{"compound": "orthorhombic IrAgNiCo", "space_group": "Pmm2", "method": "PBEsol+SOC", "computed bandgap [eV]": 0.00}
{"compound": "TaHf2MoCo2", "space_group": "Fmm2", "method": "DFT-PBEsol", "computed bandgap [eV]": 0.00}